{"formula": "ZnCd4SeSTe3", "sg": "Cm, #8", "xc": "r²SCAN", "unit cell volume [Å³]": 605.9, "number of atoms in the cell": 20}
{"formula": "CsCNSe", "sg": "Pnma, #62", "xc": "PBEsol", "cell volume (Z = 4) [Å³]": 430.2, "volume per atom [Å³]": 26.89}
{"formula": "IrAgIn4", "sg": "I4/mcm, #140", "xc": "r²SCAN", "cell volume V (Z = 4) [Å³]": 508.8}
{"formula": "TaCoSi", "sg": "R-3m, #166", "xc": "PBEsol", "unit cell volume (hexagonal axes) [Å³]": 268.6, "number of formula units Z": 6, "volume per atom [Å³]": 14.92}
{"formula": "ZnPd7Se16O40", "sg": "P-1, #2", "xc": "HSE06+D3", "conventional cell volume (Z = 1) [Å³]": 913.9}
{"formula": "SrMgCuBi2", "sg": "P3m1, #156", "xc": "MACE-MPA-0 (machine-learned potential)", "unit cell volume (Z = 1) [Å³]": 150.5}
{"formula": "LiThCu4", "sg": "F-43m, #216", "xc": "r²SCAN", "unit cell volume (24 atoms) [Å³]": 373.4, "volume per atom [Å³]": 15.56}
{"formula": "LaAg3O4", "sg": "Pm-3n, #223", "xc": "AM05", "unit cell volume [Å³]": 223.9, "number of atoms in the cell": 16}
{"formula": "YScIr", "sg": "P-62m", "xc": "r2SCAN+SOC", "cell volume V [Å³]": 195.3, "number of formula units Z": 3, "volume per atom [Å³]": 21.71}
{"formula": "InAlN2", "sg": "P3m1, #156", "xc": "PET-MAD-S 1.6 (machine-learned potential)", "volume of the unit cell [Å³]": 51.51, "number of atoms in the cell": 4}
{"formula": "TaNb3Cr8", "sg": "P-4m2, #115", "xc": "PBEsol", "cell volume V [Å³]": 161.8, "number of formula units Z": 1}
{"formula": "MoTiS2Se2", "sg": "P3m1, #156", "xc": "rev-vdW-DF2", "volume of the unit cell [Å³]": 117.1, "number of atoms in the cell": 6, "volume per atom [Å³]": 19.52}
{"formula": "Ca6ZrO8", "sg": "Fm-3m, #225", "xc": "r²SCAN", "cell volume (60 atoms) [Å³]": 868.8}
{"formula": "Gd2CN2O2", "sg": "P-3m1", "xc": "SevenNet-0 (machine-learned potential)", "volume of the unit cell (Z = 1) [Å³]": 103.5}
{"formula": "Mo2GaC MAX phase", "sg": "P63/mmc", "xc": "TPSS", "unit-cell volume [Å³]": 105.8, "number of atoms in the cell": 8}
{"formula": "Y2ZnGa3", "sg": "P3m1, #156", "xc": "PBEsol", "conventional cell volume [Å³]": 116.6, "number of atoms in the cell": 6, "volume per atom [Å³]": 19.43}